tetragonal BeCN2 (No. 122), H interstitial, at the allowed chemical potentials that minimize its formation energy | r²SCAN with HSE06 band edges | defect formation energy with E_F halfway between the VBM and CBM: 2.25 eV